{"compound": "cubic Y2O3", "space_group": "Ia-3", "system": "Hf on Y's site next to Si on Y's site", "method": "PBE0", "(2+/3+) triple donor level above the valence band [eV]": 0.90, "(0/2+) transition level above the valence band [eV]": 4.72, "(−/0) acceptor level above the valence band [eV]": 5.45, "(2−/−) double acceptor level above the valence band [eV]": 5.88}
{"compound": "As1 Cu7 F5 O7", "space_group": "Fdd2, #43", "method": "r²SCAN", "magnetic moment per atom [Bohr magnetons per atom]": 0.00}